CaSnSb (Cmcm); r2SCAN+rVV10; distance to the convex hull 109 meV atom⁻¹; cohesive energy (E_coh) 3.44 eV per atom; density of states at the Fermi energy 0.43 per eV per atom; unrenormalized Sommerfeld coefficient γ_0 3.03 mJ/(mol K²); mass per unit volume 5.66 g cm⁻³; formation energy with SOC -0.619 eV per atom